First-principles data

[r²SCAN] SnPd2Au (space group P-6m2, #187): density = 12.09 g/cm³, mean distance to the nearest neighbour = 2.701 Å, lattice constant a = 3.251 Å, lattice constant c = 7.928 Å, mean distance from the Pd site to its 12 nearest neighbours = 2.991 Å
[r2SCAN+rVV10] GaInS3 (space group Cmc2_1, #36): density = 4.18 g/cm³, energy above competing phases = -9 meV/atom, cohesive energy = 3.78 eV/atom
[r²SCAN] Mg5Ag (space group I4/mcm): density = 2.83 g/cm³, energy above competing phases = 105 meV/atom, cohesive energy = 1.89 eV/atom, states at Fermi level = 0.35 per eV per atom
[GGA-PBEsol] Sn2CdCa3 (space group P4/mmm, #123): density = 4.81 g/cm³, states at Fermi level = 0.43 per eV per atom